Compound	Symmetry	Theory	Result
ScCuGe	P63/mmc	r2SCAN	energy above the convex hull 56 meV/atom; cohesive energy Ec 4.59 eV atom⁻¹; N(EF) 0.35 per eV per atom; bare electronic specific heat coefficient γ 2.46 mJ/(mol K²); mass density 6.08 g/cc
Ti3Ir3Si2Ge	No. 174	PBEsol+DMFT	electronic specific-heat coefficient γ 21.609 mJ/(mol K²)
In(SeO3)(OH)	No. 2	r2SCAN	constant-volume heat capacity (Cv, 50 K) 26.6 J/(mol K); constant-volume heat capacity (Cv, 100 K) 58.8 J/(mol K); constant-volume heat capacity (Cv, 200 K) 99.4 J/(mol K); constant-volume heat capacity (Cv, 298 K) 123.2 J/(mol K); constant-volume heat capacity (Cv, 600 K) 151.2 J/(mol K); constant-volume heat capacity (Cv, 1000 K) 161.7 J/(mol K)
Ti2GeSi3	No. 59	r²SCAN+DMFT at 600 K with a fixed double counting	magnetic-ion PDOS normalized to the total DOS at the poorer DMFT gap edge (0 when the gap is absent or determined by a wide band) 0.00 %; electronic heat capacity coefficient by DMFT 3.0 mJ/(mol K²)